Crystal; Symmetry; Theory; Width of hyperbolic range [eV]; Mean interband ε2 from 800 to 2500 nm
ZnGa8Al6; P-3; r2SCAN meta-GGA; 0.00; 91
Y6AuS5; No. 12; r2SCAN meta-GGA; 0.00; 32
La3Y2Rh2; C2/m; r2SCAN meta-GGA; 0.00; 41
Ca2In8Bi; P4/mmm; r2SCAN meta-GGA; 0.00; 68
Sr2Cu2Al; C2/c; r2SCAN meta-GGA; 0.00; 37
Sc2Ga3; No. 43; r2SCAN meta-GGA; 0.00; 38
Sc3RhPt3; No. 148; r2SCAN meta-GGA; 0.00; 48
La2ScPd4Ga3; No. 115; r2SCAN meta-GGA; 0.00; 41
CaIn6Sn; No. 123; r2SCAN meta-GGA; 0.00; 78
YNi3Ga4; No. 123; r2SCAN meta-GGA; 0.00; 36
Mg6Ag2Ga; No. 71; r2SCAN meta-GGA; 0.00; 74
SrIrPdGaSn; No. 129; r2SCAN meta-GGA; 0.00; 33
Ca3Au3Al8; No. 12; r2SCAN meta-GGA; 0.00; 36
NaPd3Ge2; No. 74; r2SCAN meta-GGA; 0.00; 27
Ag4Zn5Ga2; No. 12; r2SCAN meta-GGA; 0.00; 61
SrCu6Si2; No. 123; r2SCAN meta-GGA; 0.00; 35
Zr2Rh; No. 63; r2SCAN meta-GGA; 0.00; 48
V2CrNi9; No. 123; r2SCAN meta-GGA; 0.00; 59
Ca2NiCu3Ga4; No. 115; r2SCAN meta-GGA; 0.00; 42
HfPt5Zn4; No. 123; r2SCAN meta-GGA; 0.00; 28